Simulation summary

MnTeSe4 (No. 12) / r²SCAN+rVV10 / area-normalized exfoliation energy: 20.5 meV/Å^2 / exfoliation energy E_exf: 84 meV/atom / exfoliation energy E_exf referenced to a more stable stacking sequence: 20.8 meV/Å^2 / work function of the layer: 5.28 eV / monolayer total magnetic moment: 3 μB per formula unit
InBr2F (No. 71) / r²SCAN+rVV10 / area-normalized exfoliation energy: 12.6 meV/Å^2 / exfoliation energy E_exf: 51 meV/atom / monolayer ionization potential: 7.60 eV / electron affinity (EA) of a single layer: 4.15 eV / geometric thickness of one layer (without vdW radii): 3.73 Å
EuSHBr (No. 186) / r²SCAN+rVV10 / area-normalized exfoliation energy: 15.1 meV/Å^2 / exfoliation energy E_exf: 68 meV/atom / interlayer binding energy without relaxation of the isolated layer: 19.7 meV/Å^2 / work function difference ΔΦ between the two faces of the monolayer: 1.64 eV
Sb4O6I (No. 12) / r²SCAN+rVV10 / area-normalized exfoliation energy: 29.7 meV/Å^2 / exfoliation energy E_exf: 66 meV/atom / work function of the layer: 5.49 eV / geometric thickness of one layer (without vdW radii): 6.25 Å / centre-to-centre layer separation in the crystal: 8.25 Å
CeCmPo6 (No. 38) / r²SCAN+rVV10 / area-normalized exfoliation energy: 22.2 meV/Å^2 / exfoliation energy E_exf: 57 meV/atom / N(E_F) of the monolayer: 0.32 per eV per atom / work function difference ΔΦ between the two faces of the monolayer: 0.06 eV / geometric thickness of one layer (without vdW radii): 9.47 Å
ScGeTe4 (No. 36) / r²SCAN+D4 / area-normalized exfoliation energy: 20.1 meV/Å^2 / E_exf (no vdW term): 7.98 meV/Å^2
Ni2LaCa (No. 160) / r²SCAN+rVV10 / area-normalized exfoliation energy: 64.7 meV/Å^2 / exfoliation energy E_exf: 226 meV/atom / N(E_F) of the monolayer: 0.88 per eV per atom / work function difference ΔΦ between the two faces of the monolayer: 0.03 eV / monolayer total magnetic moment: 0.89 μB per formula unit
ZrI2 (P63/mmc) / r²SCAN+D4 / area-normalized exfoliation energy: 12.7 meV/Å^2